Calculated properties

Task: estimate the r2SCAN result for Cu2CdGeTeSSe2 (Cm, #8).
Answer: cell volume V (16 atoms) 376.0 Å³

Q: What does r2SCAN+rVV10 give for NaAgC2 (P4/mmm)?
A: The cell volume V (4 atoms) is 71.60 Å³ and the volume per atom is 17.90 Å³.

Q: What does HSE06 give for TiMo4Ge3 (I4/mmm, #139)?
A: The cell volume V (Z = 2) is 241.4 Å³ and the volume per atom is 15.09 Å³.

Q: What does HSE06 give for CsRbCd2Bi2 (P4mm, #99)?
A: The cell volume V is 230.0 Å³, the number of formula units Z is 1 and the volume per atom is 38.33 Å³.

Task: estimate the PBEsol result for HfNi4As2 (P42/mnm).
Answer: cell volume V 180.1 Å³ and number of atoms in the cell 14

Task: estimate the HISS result for Zn8InGa3Mg4 (P-1, #2).
Answer: cell volume V (16 atoms) 281.5 Å³

Task: estimate the rigid-ion Morse (force field) result for hexagonal GeO2.
Answer: cell volume V (Z = 3) 149.6 Å³

Task: estimate the r2SCAN+rVV10 result for Tl2In2Te3 (R-3m).
Answer: cell volume V (hexagonal axes) 751.4 Å³ and number of atoms in the cell 21

Q: What does HSE06 give for Lu3ScO6 (R-3, #148)?
A: The cell volume V (hexagonal axes, Z = 6) is 807.0 Å³ and the volume per atom is 13.45 Å³.

Task: estimate the r2SCAN result for V2W3Cr4 (P-3m1, #164).
Answer: cell volume V (9 atoms) 121.4 Å³ and volume per atom 13.49 Å³

Q: What does PBEsol give for Rb2AlGaSe3S (P1)?
A: The cell volume V is 241.8 Å³ and the number of formula units Z is 1.

Q: What does SevenNet-0 (machine-learned potential) give for Nb2CGa MAX phase?
A: The cell volume V is 118.3 Å³, the number of formula units Z is 2 and the volume per atom is 14.79 Å³.

Task: estimate the vdW-DF3-opt2 result for KBiTeS (R3m, #160).
Answer: cell volume V (hexagonal axes) 374.5 Å³ and number of atoms in the cell 12

Q: What does r2SCAN+rVV10 give for Sr2IrSi (R3m, #160)?
A: The cell volume V (hexagonal axes, 12 atoms) is 372.1 Å³.

Q: What does PBE give for TaPd (P4/nmm, #129)?
A: The cell volume V (4 atoms) is 66.84 Å³.

Q: What does r2SCAN give for Li8Ti5Mn3Co8Ge8 (I-43m)?
A: The cell volume V is 1549 Å³, the number of atoms in the cell is 128 and the volume per atom is 12.10 Å³.